| formula | space group | theory | remark | total spin moment [μB/formula unit] |
|---|---|---|---|---|
| ScRu3Ge | Fm-3m | DFT (r2SCAN) | - | 0.32 |
| BaCr2O4 | Pmn21 | DFT (r2SCAN) | - | 0.00 |
| MnFeSb | P4/nmm | DFT (r2SCAN) | - | 0.00 |
| PrNiSb | P63/mmc | DFT (r2SCAN) | 4f moments left out | 0.00 |
| Ca3Ta2Nb2O8F2 | P21/m | DFT (r2SCAN) | - | 0.00 |
| Ba8Ca8La8Bi7AsO48 | C2/m | r2SCANh | - | 0.00 |
| ThAsS | P4/nmm | r2SCAN+rVV10 | - | 0.00 |
| Pd3Au2Hg2Cd4 | Cmmm | DFT (r2SCAN) | - | 0.00 |